reznitskyite (CaMgVO4F); DFT (r2SCAN); highest polar longitudinal frequency 941 cm-1
zinc-blende AlAs (space group F-43m), Be on Al's site next to interstitial H; hybrid DFT (HSE06) (remark: Be_Al–H_i(-2) is lower with its parts further apart); binding energy (positive if they attract) (Be_Al(-1) + H_i(-1) → Be_Al–H_i(-2)) -0.39 eV
LaAuGe (space group P6_3mc); DFT (r2SCAN); nearest neighbours (Au–Ge) 2.61 Å; nearest neighbours (La–Ge) 3.20 Å
cubic LaAlO3(110) on top of ZrCoBi(110); r2SCAN+rVV10 with HSE06 band edges; valence offset (film less substrate) -3.23 eV; conduction offset (film less substrate) 0.344 eV
As-Se-Ge glass (34 at.% Se and 20 at.% Ge, balance As); r2SCAN+rVV10 (remark: a learned potential made the glass); density 4.59 g/cm³
CuNiCoO4 (space group C2/m); r2SCAN+U; volume 9.6 Å³ per atom
MgCuInTe3 (space group Cm), (010) surface, 8.9 Å film; hybrid DFT (HSE06); calculated smallest direct gap 2.092 eV
Th3HgC (space group Pm-3m); DFT (r2SCAN); absorption of a small sphere in water (400 to 700 nm) 18 μm²/μm³; absorption of a small sphere in water (700 to 1350 nm) 4.6 μm²/μm³
GdLuO3 (space group Pba2); DFT (r2SCAN) (remark: the magnetic order is undecided); largest atomic moment 6.85 μB; magnetisation 0.00 T; lead of parallel spins over the best other order -2 meV per magnetic atom
GeS2 (space group P4_2/nmc), S-site N (N(S)); r2SCAN+rVV10 with HSE06 band edges; emission width at 300 K (electron capture at charge 0) 0.43 eV
FeS (space group P-62m); r2SCAN+rVV10; energy of formation -0.47 eV per atom [measured: FeS (phase not stated): formation enthalpy = -0.494 eV/atom (298 K)]
orthorhombic YPdAl, (001)-oriented surface, t_film = 7.7 Å; DFT (PBEsol); density of states within about 0.2 eV of the Fermi level 0.778 states/eV per atom
KAg2RuBr8 (space group P-1); r2SCAN+rVV10; states at the Fermi level 0.48 per eV per atom
Li2WO3(TeO3) (space group P2_1/c); vdW-DF2; energy of formation -2.15 eV per atom
DyH2(111) on top of YNbO4(22-1); r2SCAN+rVV10; shortest distance across 2.09 Å; interface dipole -0.62 eV
CaSn (space group Cmcm); DFT (r2SCAN); plasma energy 2.9 eV; root mean square Fermi speed 0.50 ×10⁶ m/s; coupling weighted logarithmic mean phonon energy 12 meV; coupling weighted root mean square phonon energy 14 meV; lambda times mean square phonon energy 61 meV²; phonon energy below which half of lambda lies 12 meV
MnF2 (space group Pa-3); r2SCAN+U+rVV10; net moment 0.00 μB per atom
KBi4F13 (space group I-4), F-site O (O(F)), 2c position, (x, y, z) = (0, 0.5, 0.25), growth chemical potentials minimizing the defect's E_form; r2SCAN with HSE06 band edges (remark: further charges may be stable); formation energy with Fermi level in mid gap 0.07 eV
LiNb3O8 (space group Cmcm), hole self-trapping; DFT (r2SCAN); trapping energy 0.77 eV; level above valence band 2.00 eV; distortion energy 1.23 eV; hopping barrier 0.24 eV
Sm3Zn11 (space group Immm); DFT (r2SCAN); volume 18.0 Å³ per atom
Sc4NiRu2In (space group R-3m); DFT (r2SCAN); electrons per atom (filled shells, In 5s) 1.2; band centre from the Fermi level (filled shells, In 5s) -6.41 eV; electrons per atom (filled shells, In 5p) 2.6; band centre from the Fermi level (filled shells, In 5p) -2.49 eV
LaRu2PdGa4 (space group R-3m); DFT (r2SCAN); field gradient Vzz (La) 1.45 ×10²¹ V/m²; field gradient's asymmetry (La) 0.00; quadrupole coupling size (La) 7.23 MHz; highest NQR line (La) 1.55 MHz; field gradient Vzz (Ru) 0.59 ×10²¹ V/m²; field gradient's asymmetry (Ru) 0.00
ordered CdSe0.375Te0.625 (space group P3m1); Stillinger-Weber (force field); volume 31.5 Å³ per atom
Ag2HgSiS4 (space group Pmn2_1), S-site N (N(S)), 2a (0, 0.39, 0.87), allowed μi giving the lowest defect ΔHf; r2SCAN with HSE06 band edges; formation energy with Fermi level in mid gap 2.70 eV